We ran r2SCAN on V2AlB6 (P6/mmm) and found that its size of the Al NMR quadrupolar coupling CQ is 1.39 MHz, its Al NQR frequency ν_NQR (highest line) is 0.418 MHz, its zz component of the B electric-field-gradient tensor in its principal axis system is 0.61 ×10²¹ V/m², its electric field gradient asymmetry η at the boron nucleus is 0.15, its size of the B NMR quadrupolar coupling CQ is 0.603 MHz and its B NQR frequency ν_NQR (highest line) is 0.302 MHz.

When MoRuAg (I4mm) is calculated with HSE06, the E_f is 0.38 eV/atom.

We ran r2SCAN on Y5NiS4 (C2/m) and found that its r2SCAN electron-phonon resistivity at room temperature in the lowest-resistivity direction, including any SOC correction is 64.80 uOhm cm.

When LaW4O12 (Im-3m) is calculated with r2SCAN+U, the unscreened Drude plasma frequency ħω_p is 4.60 eV, the lowest plasmon frequency is 2.24 eV, the width of the transparency window above the plasmon is 1.69 eV, the plasmonic figure of merit −ε′/ε″ at 633 nm is 4.3, the solar-weighted absorptance of an optically thick sample is 35 % and the T_vis of a 10 nm film is 96 %.

We ran r2SCAN+D3(BJ)-ATM on Ba3As2O8 (R-3m) (on the lattice of Ba3Ta2O8) and found that its average high-frequency dielectric constant is 3.148, its isotropically averaged refractive index n(λ → ∞) is 1.774 and its birefringence (ne − no) is 0.017.

When CdZnSi2As4 (I-42m) is calculated with HSEsol, the E_f is -0.16 eV/atom.

We ran HSE06+SOC on hole carriers in BeZnGe2As4 (I-42m) and found that its Seebeck coefficient (1e+18 cm⁻³ doping, 300 K) is 351 μV/K, its Seebeck coefficient (1e+19 cm⁻³ doping, 300 K) is 192 μV/K, its Seebeck coefficient (1e+20 cm⁻³ doping, 300 K) is 98 μV/K and its Seebeck coefficient (1e+21 cm⁻³ doping, 300 K) is 35 μV/K.

When Pd3PtS4 (P4_2/m) is calculated with HSE06+SOC, the undoped a-axis Seebeck coefficient at 600 K is -697 μV/K, the undoped a-axis Seebeck coefficient at 900 K is -520 μV/K, the thermopower S (undoped, c direction, 600 K) is 471 μV/K and the thermopower S (undoped, c direction, 900 K) is 306 μV/K.